{"compound": "InMg2", "space_group": "P-62m", "method": "PET-MAD-S 1.6 (machine-learned potential)", "remark": "doubtful: it relaxed to a cell whose proportions differ from the given one's by over 8%", "unit cell volume [Å³]": 200.8, "number of atoms in the cell": 9}
{"compound": "AlBN2", "space_group": "Pc", "method": "HSE06 hybrid DFT", "cell volume [Å³]": 71.50, "number of atoms in the cell": 8, "volume per atom [Å³]": 8.938}
{"compound": "ordered Hf0.5Zr0.5N", "space_group": "Pmmn", "method": "DFT (PBEsol)", "volume of the unit cell (8 atoms) [Å³]": 92.73, "volume per atom [Å³]": 11.59}
{"compound": "PtIr", "space_group": "I41/amd", "method": "DFT (PBEsol)", "cell volume V (8 atoms) [Å³]": 116.1, "volume per atom [Å³]": 14.51}
{"compound": "Sn3Rh3Hf2", "space_group": "P63/mcm", "method": "r2SCAN meta-GGA", "volume of the unit cell (16 atoms) [Å³]": 309.0}
{"compound": "PdNb2Sc", "space_group": "F-43m", "method": "r2SCAN meta-GGA", "conventional cell volume (16 atoms) [Å³]": 281.3}
{"compound": "Ca4PSbO", "space_group": "I4mm", "method": "PBE+D3(BJ)", "unit cell volume (Z = 2) [Å³]": 327.9, "volume per atom [Å³]": 23.42}
{"compound": "Zn7AuPt2", "space_group": "P3m1", "method": "DFT (PBEsol)", "unit cell volume (10 atoms) [Å³]": 160.4, "volume per atom [Å³]": 16.04}
{"compound": "Hf6CSb", "space_group": "R-3", "method": "MACE-MPA-0 (machine-learned potential)", "cell volume V (hexagonal axes) [Å³]": 475.9, "number of atoms in the cell": 24}
{"compound": "Zr4Pt2N", "space_group": "Fd-3m", "method": "r2SCAN meta-GGA", "unit-cell volume [Å³]": 1960, "number of formula units Z": 16}
{"compound": "CoIrSr2", "space_group": "R3m", "method": "SevenNet-l3i5 (machine-learned potential)", "volume of the unit cell (hexagonal axes, 12 atoms) [Å³]": 385.2}
{"compound": "Hf2NbSr3O9", "space_group": "P4/mmm", "method": "SevenNet-l3i5 (machine-learned potential)", "cell volume V [Å³]": 210.7, "number of formula units Z": 1}
{"compound": "CaB2S4", "space_group": "I-4", "method": "r2SCAN meta-GGA", "unit cell volume (14 atoms) [Å³]": 249.8}
{"compound": "ordered W0.5Mo0.5S1.5Se0.5", "space_group": "Cm", "method": "r2SCAN+D3(BJ)", "volume of the unit cell (12 atoms) [Å³]": 222.8}
{"compound": "ZnNbTi2", "space_group": "Fm-3m", "method": "r2SCAN meta-GGA", "conventional cell volume [Å³]": 259.6, "number of atoms in the cell": 16, "volume per atom [Å³]": 16.22}
{"compound": "Al4Sr", "space_group": "I4/mmm", "method": "DFT (PBE)", "unit cell volume (Z = 2) [Å³]": 224.1}